Simulation summary

BaCuAmSe3 (Cmcm)
functional: r2SCAN+rVV10
electric field gradient Vzz at Ba: 1.63 ×10²¹ V/m²
EFG asymmetry parameter η at the Ba site: 0.81
abs(CQ) for Ba: 9.32 MHz
highest nuclear quadrupole resonance frequency of barium: 5.14 MHz
electric field gradient Vzz at Cu: -1.45 ×10²¹ V/m²
EFG asymmetry parameter η at the Cu site: 0.45

La4O4Se2S (Amm2, orthorhombic)
functional: r²SCAN
electric field gradient Vzz at Se: 51.9 ×10²¹ V/m²
EFG asymmetry parameter η at the Se site: 0.02
electric field gradient Vzz at S: 3.43 ×10²¹ V/m²
EFG asymmetry parameter η at the S site: 0.66
abs(CQ) for S: 5.75 MHz
highest nuclear quadrupole resonance frequency of sulfur: 3.08 MHz

Ta2CuP (P21/m)
functional: r²SCAN
electric field gradient Vzz at Cu: 2.83 ×10²¹ V/m²
EFG asymmetry parameter η at the Cu site: 0.64
abs(CQ) for Cu: 15.0 MHz
highest nuclear quadrupole resonance frequency of copper: 8.01 MHz
electric field gradient Vzz at P: 1.18 ×10²¹ V/m²
EFG asymmetry parameter η at the P site: 0.34

LiPtBi2 (P-3m1, trigonal)
functional: r²SCAN
electric field gradient Vzz at Li: -0.16 ×10²¹ V/m²
EFG asymmetry parameter η at the Li site: 0.00
abs(CQ) for Li: 0.150 MHz
highest nuclear quadrupole resonance frequency of lithium: 0.075 MHz
electric field gradient Vzz at Bi: 10.2 ×10²¹ V/m²
EFG asymmetry parameter η at the Bi site: 0.00

Ta3Si2 (P4/mbm, tetragonal)
functional: r²SCAN
electric field gradient Vzz at Si: 1.70 ×10²¹ V/m²
EFG asymmetry parameter η at the Si site: 0.68

LiUO2(AsO4)·4H2O (P4/n, tetragonal)
functional: r2SCAN+rVV10
electric field gradient Vzz at As: -0.87 ×10²¹ V/m²
EFG asymmetry parameter η at the As site: 0.00
abs(CQ) for As: 6.58 MHz
highest nuclear quadrupole resonance frequency of arsenic: 3.29 MHz

NiMo6Se8 (P1, triclinic)
functional: r²SCAN
electric field gradient Vzz at Ni: -5.66 ×10²¹ V/m²
EFG asymmetry parameter η at the Ni site: 0.20
abs(CQ) for Ni: 22.2 MHz
highest nuclear quadrupole resonance frequency of nickel: 11.2 MHz

Pd3Pb (Pm-3m, cubic)
functional: r²SCAN
electric field gradient Vzz at Pd: -8.14 ×10²¹ V/m²
EFG asymmetry parameter η at the Pd site: 0.00
abs(CQ) for Pd: 130 MHz
highest nuclear quadrupole resonance frequency of palladium: 39.0 MHz
electric field gradient Vzz at Pb: 0.00 ×10²¹ V/m²

BaLaCuRuO6 (I-4, tetragonal)
functional: r2SCAN+U
electric field gradient Vzz at Ba: -3.80 ×10²¹ V/m²
EFG asymmetry parameter η at the Ba site: 0.00
abs(CQ) for Ba: 21.7 MHz
highest nuclear quadrupole resonance frequency of barium: 10.8 MHz
electric field gradient Vzz at La: -13.6 ×10²¹ V/m²
EFG asymmetry parameter η at the La site: 0.00

KTlSe (P21/m, monoclinic)
functional: r2SCAN+rVV10
electric field gradient Vzz at Se: -6.08 ×10²¹ V/m²
EFG asymmetry parameter η at the Se site: 0.58

Sc6SnSi2Se3 (C2/m, monoclinic)
functional: r²SCAN
electric field gradient Vzz at Sn: 9.27 ×10²¹ V/m²
EFG asymmetry parameter η at the Sn site: 0.92
electric field gradient Vzz at Si: -0.70 ×10²¹ V/m²
EFG asymmetry parameter η at the Si site: 0.45

CaRh6SiP3 (P-6m2, hexagonal)
functional: r²SCAN
electric field gradient Vzz at P: -2.14 ×10²¹ V/m²
EFG asymmetry parameter η at the P site: 0.90